| crystal | system | functional | binding energy (positive if they attract) (Ca_Al(0) + Mg_Al(0) → Ca_Al–Mg_Al(0)) [eV] | binding energy (positive if they attract) (Ca_Al(0) + Mg_Al(-1) → Ca_Al–Mg_Al(-1)) [eV] | binding energy (positive if they attract) (Ca_Al(-1) + Mg_Al(-1) → Ca_Al–Mg_Al(-2)) [eV] |
|---|---|---|---|---|---|
| α-aluminium oxide | Ca_Al–Mg_Al | PBE0 | 0.93 | 0.33 | -0.48 |